Compound, Space group, System, Functional, Result
rhombohedral TiIn₂RbCl₆, R3, ε_biax = -1.5% in the (0001) plane, DFT (r2SCAN), magnetic moment 0.10 μ_B/atom
LaTaO4, I41/amd, -, DFT-PBEsol, Hill shear modulus 35.56 GPa; Young's modulus (Voigt–Reuss–Hill average) 96.97 GPa; elastic stiffness constant C11 206.2 GPa; elastic stiffness constant C12 51.83 GPa; elastic stiffness constant C13 76.82 GPa